{"compound": "Cu2MgO4", "space_group": "I41/amd, no. 141", "method": "r²SCAN+U", "formation enthalpy [eV atom⁻¹]": -1.23}
{"compound": "InSb2", "space_group": "P-3m1", "method": "r2SCAN", "formation enthalpy [eV atom⁻¹]": 0.01}
{"compound": "V5RhZn2", "space_group": "P-4m2, no. 115", "method": "MACE-MPA-0 (machine-learned potential)", "formation enthalpy [eV atom⁻¹]": -0.12}
{"compound": "ZnGa2SnN4", "space_group": "I-42m, no. 121", "method": "HSE06", "formation enthalpy [eV atom⁻¹]": -0.24}
{"compound": "CoFeN2", "space_group": "R3m, no. 160", "method": "r2SCAN", "formation enthalpy [eV atom⁻¹]": 0.02}
{"compound": "Rb2TlVOF5", "space_group": "I4mm, no. 107", "method": "r²SCAN+U", "formation enthalpy [eV atom⁻¹]": -2.78}
{"compound": "Pd2AuSn", "space_group": "P4/mmm", "method": "WC", "formation enthalpy [eV atom⁻¹]": -0.36}
{"compound": "Ge5Te6", "space_group": "R-3m, no. 166", "method": "PBEsol", "formation enthalpy [eV atom⁻¹]": -0.08}
{"compound": "Cu2HgGeSeS3", "space_group": "Cm", "method": "r²SCANh", "formation enthalpy [eV atom⁻¹]": -0.39}
{"compound": "In3Se4", "space_group": "R-3m, no. 166", "system": "2D form, 1 layer", "method": "rVV10", "formation enthalpy [eV atom⁻¹]": -0.43}
{"compound": "NbTaCo3Ir", "space_group": "R3m, no. 160", "method": "PBEsol", "formation enthalpy [eV atom⁻¹]": -0.29}
{"compound": "Ti4CrC4", "space_group": "I4/m", "method": "PBEsol", "formation enthalpy [eV atom⁻¹]": -0.74}
{"compound": "K3RbPd2O4", "space_group": "Cm, no. 8", "method": "r2SCAN", "formation enthalpy [eV atom⁻¹]": -1.17}
{"compound": "ScNiCuAl", "space_group": "P-3m1, no. 164", "method": "HSE06", "formation enthalpy [eV atom⁻¹]": -0.53}
{"compound": "KSnFBr2", "space_group": "P21/m, no. 11", "system": "2D form, 1 layer", "method": "rVV10", "formation enthalpy [eV atom⁻¹]": -1.82}
{"compound": "La3YS4", "space_group": "Cmmm", "method": "r2SCAN", "formation enthalpy [eV atom⁻¹]": -2.38}
{"compound": "CaP3O9", "space_group": "C2221, no. 20", "method": "r2SCAN", "formation enthalpy [eV atom⁻¹]": -2.38}
{"compound": "W4Ag", "space_group": "I4/m", "method": "PBEsol", "formation enthalpy [eV atom⁻¹]": 0.46}
{"compound": "HfAu2", "space_group": "I4/mmm", "method": "PBEsol", "formation enthalpy [eV atom⁻¹]": -0.63}
{"compound": "MgZn2Al3Sb3Te3", "space_group": "Pmn21, no. 31", "method": "r2SCAN", "formation enthalpy [eV atom⁻¹]": -0.47}
{"compound": "CaAg2MgCl6", "space_group": "R3", "method": "r2SCAN", "formation enthalpy [eV atom⁻¹]": -1.71}
{"compound": "LaNi4In", "space_group": "F-43m, no. 216", "method": "r2SCAN", "formation enthalpy [eV atom⁻¹]": -0.26}
{"compound": "Ca4PdZn", "space_group": "P4/mmm", "method": "LDA", "formation enthalpy [eV atom⁻¹]": -0.32}
{"compound": "Sc2Cu3In2", "space_group": "R-3m, no. 166", "method": "PBEsol", "formation enthalpy [eV atom⁻¹]": -0.19}